{"compound": "yttrium oxyorthogermanate (Y₂GeO₅)", "space_group": "C2/c, no. 15", "method": "DD-r²SCANH with spin-orbit coupling", "computed energy band gap [eV]": 7.24}
{"compound": "MnIrO₄ (manganese iridium oxide)", "space_group": "Cmmm, no. 65", "method": "r²SCAN+U", "real part of the dielectric constant at a wavelength of 633 nm": 9.2, "imaginary part of the dielectric constant at a wavelength of 633 nm": 7.9}